Simulation summary

## Cu2GeS2Te2Zn (C2), temperature: 300 K
r2SCAN results
upper cut-off frequency enclosing 50% of the integrated spectral thermal conductivity κ(ω) for 100 nm grains: 47 1/cm
upper cut-off frequency enclosing 90% of the integrated spectral thermal conductivity κ(ω) for 100 nm grains: 88 1/cm

## Ru5Ta6V (Cmmm)
r2SCAN results
remark: metallic, and in good metals electrons carry most of the heat
Pugh's ratio B/G: 3.08
longitudinal speed of sound: 5.06 km/s
transverse elastic wave velocity v_t: 2.41 km/s
average sound velocity: 2.71 km/s
Debye temp.: 322 K
minimum lattice thermal conductivity κ_min: 0.88 W m-1 K-1